crystal & space group & theory & magnetic moment [μB per formula unit] \\
\hline
Ba3AgWO6F & P21 & r2SCAN meta-GGA & 0.00 \\
Fe6GaGe & P4/mmm & r2SCAN meta-GGA & 14.79 \\
monoclinic Ti2Hf4Cu9Na3O18 & C2 & r2SCAN meta-GGA & 0.00 \\
monoclinic Mo5TaHgY9O32 & P2 & r2SCAN meta-GGA & 0.00 \\
orthorhombic IrYC2 & Amm2 & r2SCAN meta-GGA & 0.00 \\
monoclinic PaCe2Cs2Se6 & C2/m & r²SCAN+rVV10 & 1.00 \\
cubic Li4BrCl3 & Pm-3m & r2SCAN meta-GGA & 0.00 \\
monoclinic Eu2O2Br & C2/m & r2SCAN meta-GGA & 13.0 \\
orthorhombic Al2Hg2Sb2TeSe & Cmm2 & r2SCAN meta-GGA & 0.00 \\
LiMnSiO4 & Imma & r2SCAN meta-GGA & 0.00 \\
orthorhombic InScBa2Se5 & Cmc2_1 & r2SCAN meta-GGA & 0.00 \\
Sr2ScMoO6 & P-1 & r²SCAN+U & 0.00 \\